Calculated properties

CdI2-type nickel dioxide by r2SCAN+U -> volume of the unit cell (Z = 1) 30.81 Å³
CoNi₃Si₄ (No. 146) by GGA-PBEsol -> volume of the unit cell (hexagonal axes) 262.1 Å³, number of formula units Z 3, volume per atom 10.92 Å³